First-principles data

cubic SnIrTiLi [F-43m] / AM05 / static dielectric constant: 31.5
AuCu3-type Sn3U / r2SCAN meta-GGA / elastic tensor component C11: 95.7 GPa / elastic tensor component C12: 49.3 GPa / elastic tensor component C44: 36.0 GPa
Cs4K2SbAs [P-6m2] / r2SCAN+rVV10 shifted to the HSE06 gap / calculated excess of the optical onset over the energy gap: 0.38 eV / photon energy at which the direct absorption coefficient reaches 10 μm⁻¹: 1.69 eV / α_dir(589 nm): 49 per μm / theoretical maximum power conversion efficiency of a 0.5 μm thick solar cell from direct absorption: 17.7 %
monoclinic OsPbBr6 [C2/c] / r2SCAN+rVV10 / E_above_hull: 6 meV/atom / atomization energy per atom: 3.10 eV/atom / ρ_calc: 6.32 g/cc / ΔEf with SOC: -0.496 eV/atom
Ga7AlO12 [P-1], Mg on Al's site / r2SCAN with HSE06 band edges (remark: further charges may be stable) / number of unpaired electrons in the 0 charge state: 1 / number of unpaired electrons in the -1 charge state: 0.00
tetragonal Cr5Si3 / DFT (PBE) / length of lattice vector a: 9.072 Å / cell parameter along the c axis: 4.581 Å; vs experiment: a = 9.17, c = 4.636 Å (tetragonal, X-ray diffraction)
orthorhombic In3Rh2Ca [Cmcm] / r2SCAN meta-GGA / unscreened free-carrier plasma energy ħω_p: 3.75 eV / smallest principal value of unscreened ħω_p: 2.88 eV / energy of the lowest-lying plasmon: 11.59 eV / plasmonic FOM (−Re ε/Im ε) at 633 nm: 0.21 / percentage of solar radiation absorbed by an opaque slab: 42 % / visible light transmission (VLT) through a 10 nm film: 37 %
tetragonal Pd4Mn [I4/m] / r2SCAN meta-GGA / magnitude of CQ(Pd): 29.6 MHz / highest ν_NQR(Pd): 8.87 MHz
YNi2B2C [I4/mmm], neutral C vacancy, C-rich / r2SCAN meta-GGA / defect formation enthalpy ΔHf: 0.70 eV
AgZnAl [P3m1] / r2SCAN meta-GGA / Im ε_inter at ħω = 3 eV: 9.3 / Im ε_inter at ħω = 5 eV: 2.1
monoclinic AlKP4O12 [C2/m], at 300 K / r2SCAN meta-GGA / phonon frequency below which 90% of the heat is carried for a grain size of 100 nm: 457 1/cm
orthorhombic GeTiO3 [Amm2] / r2SCAN meta-GGA / hole eff. mass (directional harmonic avg.): 0.695 m0
monoclinic SiTeS [P2_1/c], at 600 K / r2SCAN+rVV10 / lattice thermal conductivity κL in the a direction: 0.51 W/m·K / κL along b: 0.84 W/m·K / lattice thermal conductivity κl in the c direction: 1.5 W/m·K
monoclinic MnNiSe4 [P2/m] / r2SCAN+rVV10 / manganese electric field gradient (Vzz): 0.80 ×10²¹ V/m² / (Vxx − Vyy)/Vzz at the Mn site: 0.79 / magnitude of CQ(Mn): 6.37 MHz / highest ν_NQR(Mn): 1.74 MHz
rhombohedral MnMgRb2Br6 [R-3m] / r2SCAN+U+rVV10 / formation enthalpy: -1.70 eV/atom
orthorhombic FeCa2B10 [Pbam] / r2SCAN meta-GGA / plasma frequency: 0.79 eV / vF,rms: 2.84 ×10⁵ m/s / bulk resistivity × electron mean free path: 244 ×10⁻¹⁶ Ω m² / lowest Drude plasma frequency: 0.61 eV / ωp,max: 1.00 eV / resistivity–mean free path product along the best axis: 162 ×10⁻¹⁶ Ω m²
tetragonal Ga2S2Te [I4_1md], -3% biaxial strain in the (110) plane / HSE06 hybrid DFT / volume per atom: 25.2 Å^3/atom
orthorhombic AlGa2InSb4 [Fmm2] / HSE06 hybrid DFT / calculated band gap Eg: 0.83 eV
orthorhombic FeKCl3 [Pnma] / r2SCAN+U / mean-field transition temperature TMF: 22 K / Curie-Weiss temperature θCW: 22 K / magnon band width: 4.8 meV; vs experiment: Curie-Weiss temperature 10 K
monoclinic In4Mg2Y3 [C2/m] / r2SCAN meta-GGA / ε′(633 nm): 2.8 / imaginary part of the relative permittivity at 633 nm: 19
monoclinic Al2Cu6CoPt3 [Cm] / SevenNet-0 (machine-learned potential) / bulk modulus B0: 155 GPa
cubic GaNiIr2 [Fm-3m], Co at the Ir position (Co_Ir), 1 in 16 / PBEsol+DMFT / long-time d-shell moment in the paramagnet (maximum over sites): 1.057 μB / max. instantaneous d moment: 1.647 μB
orthorhombic Pt3MnO6 [Cmmm] / r2SCAN+U / O a-axis RMS displacement at 298 K: 0.066 Å / b-axis RMS displacement of O at 298 K: 0.066 Å / rms thermal displacement of O atoms parallel to c at 298 K: 0.070 Å
tetragonal Al2AuNi [P4/mmm] / r2SCAN meta-GGA / electronic DOS at the Fermi energy: 0.23 per eV per atom